Calculated properties

At the r²SCAN+U level, ScMoO2 in C2/c shows a nearest-neighbour bond length d(Sc–O) of 2.11 angstrom and a nearest-neighbour bond length d(Mo–O) of 2.13 angstrom.
According to r²SCAN, Ca2Pd3As5 in Ibam has a nearest-neighbour bond length d(Pd–As) of 2.48 angstrom and a nearest-neighbour bond length d(Ca–As) of 2.99 angstrom.
At the r²SCAN+rVV10 level, Sr6P3O2 in I4/mmm shows a nearest-neighbour bond length d(Sr–O) of 2.38 angstrom and a nearest-neighbour bond length d(Sr–P) of 3.09 angstrom.
At the r²SCAN level, Ca2Ir3AuGe4 in P-4m2 shows a nearest-neighbour bond length d(Ir–Ge) of 2.42 angstrom, a nearest-neighbour bond length d(Au–Ge) of 2.56 angstrom and a nearest-neighbour bond length d(Ca–Ir) of 3.23 angstrom.
According to r²SCAN, Mg2Al3TiS8 in R-3m has a nearest-neighbour bond length d(Mg–S) of 2.41 angstrom, a nearest-neighbour bond length d(Al–S) of 2.43 angstrom and a nearest-neighbour bond length d(Ti–S) of 2.49 angstrom.
According to r²SCAN, Ba2MgNbO6 in Fm-3m has a nearest-neighbour bond length d(Nb–O) of 1.99 angstrom, a nearest-neighbour bond length d(Mg–O) of 2.11 angstrom and a nearest-neighbour bond length d(Ba–O) of 2.90 angstrom.
According to r²SCAN, Ru5Al4Ge in P4/mmm has a nearest-neighbour bond length d(Ru–Al) of 2.56 angstrom and a nearest-neighbour bond length d(Ru–Ge) of 2.56 angstrom.
At the r²SCAN level, CaZrPd6 in P4/mmm shows a minimum Pd–Pd interatomic distance of 2.79 angstrom, a nearest-neighbour bond length d(Zr–Pd) of 2.79 angstrom and a nearest-neighbour bond length d(Ca–Pd) of 2.86 angstrom.
At the r²SCAN+rVV10 level, KCd5Cl11 in C2/m shows a nearest-neighbour bond length d(Cd–Cl) of 2.47 angstrom and a nearest-neighbour bond length d(K–Cl) of 3.24 angstrom.
According to r²SCAN, Au4InSnBi2 in Imma has a nearest-neighbour bond length d(Au–Sn) of 2.82 angstrom, a nearest-neighbour bond length d(Au–In) of 2.83 angstrom and a nearest-neighbour bond length d(Au–Bi) of 2.95 angstrom.
At the r²SCAN level, Ba4Sm4Zn3PtO15 in P63mc shows a nearest-neighbour bond length d(Zn–O) of 1.92 angstrom, a nearest-neighbour bond length d(Pt–O) of 2.01 angstrom, a nearest-neighbour bond length d(Sm–O) of 2.30 angstrom and a nearest-neighbour bond length d(Ba–O) of 2.73 angstrom.
At the r²SCAN+U level, Sc2InPuO8 in Cmmm shows a nearest-neighbour bond length d(Pu–O) of 1.97 angstrom, a nearest-neighbour bond length d(Sc–O) of 2.02 angstrom and a nearest-neighbour bond length d(In–O) of 2.06 angstrom.